DFT results

formula  symmetry  case  theory  remark  result
AgAuAl2O4  P-6m2  +1% strain applied along the [0001] axis  r²SCAN+D3(BJ)  -  cell volume per atom 11.0 Å^3/atom
Sc4AgAuGa2  R-3m  -  DFT-r2SCAN  -  cell volume per atom 19.3 Å^3/atom
Al2Ga2BP5  R3m  R3m-ordered, unlike-pair fraction 0%  DFT-PBEsol  -  configurational energy relative to the ordered R3m structure containing 43% unlike pairs 0.195 meV atom⁻¹
Cu3PTe4  P-43m  -  optB86b-vdW  doubtful: it includes the strain energy of another functional's geometry  formation enthalpy 0.05 eV/atom